{"compound": "monoclinic Rb₂KInCl₄", "space_group": "P2/m", "method": "r2SCAN+rVV10", "electron effective mass [electron masses]": 0.71}
{"compound": "monoclinic ZnVO₃F", "space_group": "P2₁/m", "method": "r2SCAN", "electron effective mass [electron masses]": 5.40}
{"compound": "triclinic AuSeO₃", "space_group": "P1̄", "method": "r2SCAN+rVV10", "electron effective mass [electron masses]": 2.30}
{"compound": "triclinic As₂TeSeBr₂", "space_group": "P1", "method": "LDA", "electron effective mass [electron masses]": 0.34}
{"compound": "Al3NP2", "space_group": "P-4m2", "method": "PBEsol", "electron effective mass [electron masses]": 0.18}
{"compound": "CsCeMo2O8", "space_group": "P-3m1", "method": "r2SCAN+U", "electron effective mass [electron masses]": 2.20}
{"compound": "orthorhombic Sr₂MgSe₃", "space_group": "Pnma", "method": "r2SCAN+rVV10", "electron effective mass [electron masses]": 0.46}
{"compound": "monoclinic RbV₂IO₈", "space_group": "C2/m", "method": "r2SCAN", "electron effective mass [electron masses]": 1.10}
{"compound": "As2SO6", "space_group": "C2/c", "method": "r2SCAN", "electron effective mass [electron masses]": 2.23}
{"compound": "monoclinic Ba₂CaB₂S₆", "space_group": "C2/m", "method": "PBEsol", "electron effective mass [electron masses]": 0.80}
{"compound": "CuGa3P2Se2", "space_group": "P-4m2", "method": "r2SCAN", "electron effective mass [electron masses]": 0.14}
{"compound": "monoclinic BiAs₇Se₁₂", "space_group": "Pm", "method": "rVV10", "electron effective mass [electron masses]": 0.24}
{"compound": "orthorhombic Ca₄MgS₅", "space_group": "Immm", "method": "r2SCAN", "electron effective mass [electron masses]": 0.46}
{"compound": "triclinic C₂₀H₁₇ClN₂O₄", "space_group": "P1", "system": "at 8 GPa", "method": "MGGAC", "remark": "doubtful", "electron effective mass [electron masses]": 3.08}
{"compound": "tetragonal KNaMg₂P₂", "space_group": "P4mm", "method": "r2SCAN", "electron effective mass [electron masses]": 0.27}
{"compound": "ThZnAsN", "space_group": "R-3m", "method": "r2SCAN", "electron effective mass [electron masses]": 0.50}